{"compound": "BaV3B4O12", "space_group": "#1", "method": "r²SCAN+U", "nearest-neighbour B–O distance [Å]": 1.33, "nearest-neighbour V–O distance [Å]": 1.82, "nearest-neighbour Ba–O distance [Å]": 2.57}
{"compound": "Li2MgIn", "space_group": "Fm-3m", "system": "(110) surface, 11.7 Å film", "method": "r2SCAN", "surface energy γ [J m-2]": 0.70}
{"compound": "Nb2CoCa3O9", "space_group": "#14", "method": "r²SCAN+U", "magnetization M [μ_B/atom]": 0.00}
{"compound": "NiSrLiF6", "space_group": "#163", "method": "r²SCAN+U", "ratio of bulk to shear moduli (K/G)": 2.36, "speed of sound (longitudinal) [km/s]": 5.13, "vt [km/s]": 2.67, "average speed of sound [km/s]": 2.99, "characteristic Debye temperature Θ [K]": 376, "κph,min [W/mK]": 1.0}
{"compound": "CaCN2", "space_group": "#166", "system": "Li-for-Ca substitution (Li_Ca)", "method": "DD-RSH-CAM", "remark": "further charges may be stable", "(0/1-) thermodynamic transition level above the valence band edge [eV]": 1.22, "(0/1-) thermodynamic transition level below the conduction band edge [eV]": 5.02}
{"compound": "C18H12ClN5", "space_group": "P-1", "method": "r²SCAN+rVV10 shifted to the HSE06 gap", "E_onset (direct absorption, α = 1/μm) [eV]": 4.05, "calculated energy difference ΔE (absorption onset minus band gap) [eV]": 0.02, "E_onset (direct absorption, α = 10/μm) [eV]": 4.10, "linear absorption coefficient (direct transitions, 589 nm) [per μm]": 0.00, "ideal solar cell efficiency η (thickness L = 0.5 μm, direct absorption) [%]": 0.0}
{"compound": "ordered Ga0.5Al0.5Sb", "space_group": "#160", "method": "r²SCAN's bands fitted to HSE06's (with spin-orbit coupling)", "energy gap Eg of the band structure used, at the HSE06+SOC level [eV]": 0.76}
{"compound": "amorphous Si48Y36Ta16 oxynitride with 34% N", "method": "r2SCAN", "remark": "a learned potential made the glass", "per-atom formation energy [eV per atom]": -2.552}
{"compound": "rhodium germanide/InGaP2 (001)", "method": "r2SCAN", "interfacial energy γ [J m-2]": 0.72}
{"compound": "Ni3(BO3)2", "space_group": "Pnnm", "system": "(011) surface, ending in O over NiO, from the bulk band edges", "method": "HSE06", "VBM depth below vacuum [eV]": 6.94}
{"compound": "Li3W(PO4)2", "space_group": "C2/m", "method": "r²SCAN+U", "magnetization M [μ_B/atom]": 0.00}
{"compound": "Bi2O5S", "space_group": "#1", "method": "r2SCAN", "remark": "signs depend on the cell's orientation", "piezoelectric strain coefficient d21 [pC/N]": 5.5, "piezoelectric strain coefficient d22 [pC/N]": 43.1, "piezoelectric strain coefficient d23 [pC/N]": -11.9, "piezoelectric strain coefficient d24 [pC/N]": 6.7, "piezoelectric strain coefficient d25 [pC/N]": 1.2, "piezoelectric strain coefficient d26 [pC/N]": -15.6}
{"compound": "amorphous Si57Ba27B16 oxynitride with 55% N", "method": "r²SCAN+rVV10", "remark": "a learned potential made the glass", "harmonic phonon specific heat at 100 K [J g⁻¹ K⁻¹]": 0.195, "harmonic phonon specific heat at 150 K [J g⁻¹ K⁻¹]": 0.285, "harmonic phonon specific heat at 200 K [J g⁻¹ K⁻¹]": 0.362, "harmonic phonon specific heat at 250 K [J g⁻¹ K⁻¹]": 0.428, "harmonic phonon specific heat at 300 K [J g⁻¹ K⁻¹]": 0.482, "harmonic phonon specific heat at 400 K [J g⁻¹ K⁻¹]": 0.565}
{"compound": "Al2PAs", "space_group": "P-6m2", "system": "(11-20) surface, 9.1 Å film", "method": "PBEsol", "average nearest-neighbor distance ⟨dNN⟩ [Å]": 2.336, "distance between the top and bottom atomic planes of the slab [Å]": 9.207, "shortest nearest-neighbor distance [Å]": 2.270}
{"compound": "AlPTe4", "space_group": "#112", "method": "r²SCAN+rVV10", "maximum phonon frequency [cm⁻¹]": 382, "average phonon wavenumber [cm⁻¹]": 158, "Debye temperature from the mean phonon frequency [K]": 302, "largest gap in the phonon spectrum [cm⁻¹]": 108, "zero-point vibrational energy [meV per atom]": 29.3, "heat capacity per unit mass at constant volume and 298 K [J g⁻¹ K⁻¹]": 0.245}
{"compound": "Cd2GeSiAs4", "space_group": "#82", "method": "r²SCAN+rVV10", "√⟨u_c²⟩ of Cd at 298 K [Å]": 0.132, "√⟨u_⊥c²⟩ of Cd at 298 K [Å]": 0.124, "√⟨u_c²⟩ of Ge at 298 K [Å]": 0.093, "√⟨u_⊥c²⟩ of Ge at 298 K [Å]": 0.096, "√⟨u_c²⟩ of Si at 298 K [Å]": 0.091, "√⟨u_⊥c²⟩ of Si at 298 K [Å]": 0.094}